First-principles data

We ran DFT (r2SCAN) on ordered Ba0.5Ca0.5S in Pmmn, orthorhombic and found that its net spin moment is 0.00 μ_B/atom. We ran DFT (r2SCAN) on Ga4Ni3Ca2 in Fmmm, orthorhombic and found that its imaginary part of the interband dielectric function at 0.5 eV is 107, its imaginary part of the interband dielectric function at 0.75 eV is 58, its imaginary part of the interband dielectric function at 1 eV is 46, its imaginary part of the interband dielectric function at 1.25 eV is 36, its imaginary part of the interband dielectric function at 1.5 eV is 30 and its imaginary part of the interband dielectric function at 2 eV is 18. We ran DFT (r2SCAN) on In2AuPd5 in I4/mmm, tetragonal and found that its shear modulus is 51.9 GPa, its elastic modulus is 140 GPa, its Poisson's ratio σ is 0.35, its theoretical density is 12.2 g/cm³, its inverse volume compressibility is 158 GPa and its universal anisotropy index A^U is 0.76. We ran r2SCAN with spin–orbit coupling on holes in AlGaBaS4 in P4/nbm, tetragonal and found that its thermopower at 900 K for a doping level of 1e+18 cm⁻³ is 746 μV K⁻¹, its thermopower at 900 K for a doping level of 1e+19 cm⁻³ is 547 μV K⁻¹, its thermopower at 900 K for a doping level of 1e+20 cm⁻³ is 350 μV K⁻¹ and its thermopower at 900 K for a doping level of 1e+21 cm⁻³ is 163 μV K⁻¹. When Ge7S2SeTe4 in Cm, monoclinic is calculated with HSEsol, the calculated widest gap in the density of states around EF is 0.340 eV and the calculated E_gap (HOMO-LUMO) is 0.340 eV. When bixbyite-type iron sesquioxide is calculated with PBEsol+DMFT, the maximum long-time d-shell magnetic moment in the paramagnetic phase is 4.726 μ_B and the largest instantaneous d-electron local moment is 4.751 μ_B. We ran r2SCAN+U on Ti2MgO4 in I41/a, tetragonal and found that its density of states effective mass for electrons is 1.4 mₑ, its conduction band effective density of states Nc at 300 K is 4.2e+19 per cm³, its separation between the lowest conduction band and the next one of the same spin is 0.16 eV, its mh* is 14 mₑ, its density-of-states mass md* for holes is 17 mₑ and its NV (300 K) is 1.7e+21 per cm³. We ran DFT (r2SCAN) on rocksalt cerium monosulfide and found that its CIE 1976 lightness is 76, its CIELAB a* is -1, its b* value is 8 and its chroma in the CIE L*a*b* colour space is 8. We ran DFT (PBEsol) on Pd3Ni3Co2 in P2/m, monoclinic (-1% uniaxial strain along [010]) and found that its V/N is 12.0 Å^3/atom. When the double perovskite SmSr2SbO6 (001) surface (2 O termination above SmSb, from the bulk band edges) is calculated with DFT (r2SCAN) (remark: 4f levels left out), the surface ionization potential (IP) is 5.78 eV. When Ag (001) in contact with Ta2C (0001) is calculated with r2SCAN+rVV10, the ideal work of separation is 3.23 J m-2, the interfacial work of adhesion (bounded above by 2γ of the metal) is 2.59 J m-2, the contact angle is 0 degrees and the interfacial separation is 2.32 Å. We ran DFT (r2SCAN) on ZnCoMg4 in I4/mcm, tetragonal and found that its principal EFG component Vzz at the Mg site is 1.67 ×10²¹ V/m², its EFG asymmetry (Mg) is 0.88, its magnitude of the Mg quadrupole coupling constant is 8.05 MHz, its highest Mg NQR frequency is 2.17 MHz, its principal EFG component Vzz at the Co site is -2.44 ×10²¹ V/m² and its EFG asymmetry (Co) is 0.00. We ran DFT (r2SCAN) on ordered Mg0.8Zn0.2O in C2/m, monoclinic and found that its bulk modulus is 171 GPa. We ran DFT (PBEsol) on Sr2TiRuO6 in I4/m (at 5 GPa) and found that its V/N is 11.5 Å^3/atom. We ran hybrid DFT (HSE06) on InGd3O6 in Ia-3, cubic and found that its HSE06 Young's modulus is 149 GPa, its HSE06 shear modulus G is 56 GPa and its modulus of volume elasticity is 143.5 GPa. When InGa5B2Sb8 in R3m (-3% uniaxial strain along [11-20], other dimensions held) is calculated with DFT (r2SCAN) (remark: without LO-TO splitting), the highest optical phonon frequency at Γ is 552 cm⁻¹. We ran r2SCAN+rVV10 on PuCuCl6 in C2/m, monoclinic and found that its in-plane hole effective mass is 1.4 mₑ, its density-of-states mass md* for holes is 5.9 mₑ, its NV (300 K) is 3.6e+20 per cm³, its splitting between the top valence band and the next same-spin band is 0.34 eV and its magnitude of the VBM offset between spin channels is 0.34 eV. When a F_O center in ordered Mg0.75Zn0.25O in P4/mmm, tetragonal (site 2g at 0 0 0.25) is calculated with r2SCAN with HSE06 band edges, the donor ionization energy (0/+) is 0.03 eV. We ran DFT (r2SCAN) on SnPd2Li in Fm-3m, cubic and found that its cell parameter a is 6.294 Å, its theoretical density is 9.016 g/cm³ and its nearest-neighbor distance averaged over all atoms is 2.726 Å. As measured, SnPd2Li (Fm-3m) has a = 6.26 Å (cubic, X-ray diffraction). When SnTi6N3 in Cmcm, orthorhombic is calculated with DFT (r2SCAN), the formation energy per atom is -1.34 eV/atom. We ran DFT (r2SCAN) on RuNbAs in F-43m, cubic and found that its VB1–VB2 splitting is 0.00 eV. We ran DFT (r2SCAN) on Sc8As4S3 in C2/m and found that its electron–phonon coupling constant λ is 0.31, its relative contribution of the three lowest phonon branches to λ is 8 %, its superconducting Tc is 0.00 K, its superconducting critical temperature Tc (anisotropic calculation) is 0.00 K, its γ (with electron-phonon mass enhancement) is 23 mJ/(K² mol of formula units) and its N_↑(EF) + N_↓(EF) is 0.49 per eV per atom. We ran Boltzmann equation in r2SCAN on calcium thiogallate in Cccm, orthorhombic and found that its coherence fraction κC/(κP + κC) at 300 K from r2SCAN BTE calculations is 6.26 %, its κL anisotropy (max/min) at 300 K from the r²SCAN phonon BTE is 2.88, its lattice thermal conductivity along the least conductive direction at 300 K (r2SCAN) is 1.89 W m⁻¹ K⁻¹, its mean phonon Γ/ω at 300 K (r2SCAN BTE) is 2.35 % and its average lattice thermal conductivity at 300 K from the Boltzmann transport equation with r2SCAN is 3.09 W m⁻¹ K⁻¹. When Pd2Ba2CsSi15 in Imma, orthorhombic is calculated with DFT (r2SCAN), the shear modulus is 37 GPa and the elastic modulus is 96 GPa.